Simulation summary

Task: estimate the DFT (r2SCAN) result for a (1 1 -3)-oriented monoclinic RbCO<sub>2</sub>N<sub>4</sub> surface [C2/c, No. 15].
Answer: surface energy 0.1 J/m2

Q: What does DFT (r2SCAN) give for a (1 1 0)-oriented monoclinic RbNdW<sub>2</sub>O<sub>8</sub> surface [C2/c, No. 15] (O-terminated, with 2 O beneath)?
A: The surface energy is 0.7 J/m2.

Task: estimate the DFT (r2SCAN) result for a (1 1 0)-oriented triclinic TaNb<sub>38</sub>O<sub>40</sub> surface [P1, No. 1].
Answer: surface energy 1.7 J/m2

Q: What does r2SCAN+rVV10 give for a (1 1 0)-oriented monoclinic BaSb<sub>3</sub> surface [C2/m, No. 12] (Sb-terminated, with Ba beneath)?
A: The surface energy is 0.7 J/m2.

Q: What does MACE-MPA-0 (machine-learned potential) give for a (1 0 0)-oriented tetragonal NbTe<sub>4</sub> surface [P4/mcc, No. 124] (film 13.0 angstroms in thickness)?
A: The surface energy is 0.1 J/m2.

Task: estimate the DFT (r2SCAN) result for a (1 1 0)-oriented tetragonal CsRb<sub>2</sub>SiF<sub>7</sub> surface [P4/mbm, No. 127] (terminated by half a layer of Cs<sub>2</sub>F<sub>2</sub>, with Rb beneath).
Answer: surface energy 0.3 J/m2

Task: estimate the r2SCAN+rVV10 result for a (0 1 -1)-oriented triclinic C<sub>10</sub>H<sub>18</sub>Cu<sub>2</sub>N<sub>4</sub>O<sub>10</sub> surface [P-1, No. 2] (H-terminated, with H, half a layer of H and N beneath).
Answer: surface energy 0.2 J/m2

Q: What does DFT (r2SCAN) give for a (01-18)-oriented rhombohedral Pt<sub>5</sub>Al<sub>2</sub>O<sub>4</sub> surface [R-3m, No. 166]?
A: The surface energy is 1.6 J/m2.